Q: What does r²SCAN+U give for Cu2GaF6 (#58)?
A: The electric field gradient (EFG) V_zz at copper nuclei is -11.2 ×10²¹ V/m², the η of the EFG at Cu is 0.06, the abs(C_Q) for Cu is 59.7 MHz, the highest ν_NQR(Cu) is 29.9 MHz, the electric field gradient (EFG) V_zz at gallium nuclei is 2.06 ×10²¹ V/m² and the η of the EFG at Ga is 0.18.

Q: What does r2SCAN meta-GGA give for ScCoAl (#62)?
A: The electric field gradient (EFG) V_zz at scandium nuclei is -2.11 ×10²¹ V/m², the η of the EFG at Sc is 0.95, the abs(C_Q) for Sc is 11.2 MHz, the highest ν_NQR(Sc) is 2.17 MHz, the electric field gradient (EFG) V_zz at cobalt nuclei is -2.18 ×10²¹ V/m² and the η of the EFG at Co is 0.57.

Q: What does r2SCAN meta-GGA give for Ca3Rh2Si4 (#12)?
A: The electric field gradient (EFG) V_zz at rhodium nuclei is -6.17 ×10²¹ V/m² and the η of the EFG at Rh is 0.16.

Task: estimate the r2SCAN meta-GGA result for Au2InSn (Pmmn).
Answer: electric field gradient (EFG) V_zz at indium nuclei 2.58 ×10²¹ V/m², η of the EFG at In 0.56, abs(C_Q) for In 48.1 MHz, highest ν_NQR(In) 7.81 MHz, electric field gradient (EFG) V_zz at tin nuclei 1.54 ×10²¹ V/m² and η of the EFG at Sn 0.84

Task: estimate the r²SCAN+rVV10 result for Ra2Sr2Sb2O (#139).
Answer: electric field gradient (EFG) V_zz at radium nuclei 0.184 ×10²¹ V/m², η of the EFG at Ra 0.00, electric field gradient (EFG) V_zz at strontium nuclei -8.84 ×10²¹ V/m², η of the EFG at Sr 0.01, abs(C_Q) for Sr 65.2 MHz and highest ν_NQR(Sr) 10.9 MHz

Task: estimate the r²SCAN+rVV10 result for Ba2SmInS5 (#36).
Answer: electric field gradient (EFG) V_zz at indium nuclei 11.7 ×10²¹ V/m², η of the EFG at In 0.74, abs(C_Q) for In 218 MHz and highest ν_NQR(In) 34.7 MHz

Q: What does r2SCAN meta-GGA give for V2Ni9Cu (#123)?
A: The electric field gradient (EFG) V_zz at vanadium nuclei is 0.27 ×10²¹ V/m², the η of the EFG at V is 0.00, the abs(C_Q) for V is 0.336 MHz, the highest ν_NQR(V) is 0.072 MHz, the electric field gradient (EFG) V_zz at copper nuclei is 0.40 ×10²¹ V/m² and the η of the EFG at Cu is 0.00.

Task: estimate the r2SCAN meta-GGA result for Nb6FePd (#139).
Answer: electric field gradient (EFG) V_zz at iron nuclei -3.47 ×10²¹ V/m² and η of the EFG at Fe 0.00

Q: What does r2SCAN meta-GGA give for Zr8Co2IrCu (#21)?
A: The electric field gradient (EFG) V_zz at copper nuclei is 0.20 ×10²¹ V/m², the abs(C_Q) for Cu is 1.05 MHz and the highest ν_NQR(Cu) is 0.535 MHz.

Task: estimate the r2SCAN meta-GGA result for MnCoIr2 (#119).
Answer: electric field gradient (EFG) V_zz at manganese nuclei -0.79 ×10²¹ V/m², abs(C_Q) for Mn 6.34 MHz and highest ν_NQR(Mn) 1.82 MHz

Q: What does r2SCAN meta-GGA give for Ca3Zn3Al (#63)?
A: The electric field gradient (EFG) V_zz at aluminum nuclei is 1.35 ×10²¹ V/m², the η of the EFG at Al is 0.64, the abs(C_Q) for Al is 4.79 MHz and the highest ν_NQR(Al) is 1.34 MHz.

Task: estimate the r2SCAN meta-GGA result for Cu2Zn4Al (#65).
Answer: electric field gradient (EFG) V_zz at copper nuclei -2.51 ×10²¹ V/m², η of the EFG at Cu 0.54, abs(C_Q) for Cu 13.4 MHz, highest ν_NQR(Cu) 7.00 MHz, electric field gradient (EFG) V_zz at aluminum nuclei 1.29 ×10²¹ V/m² and η of the EFG at Al 0.29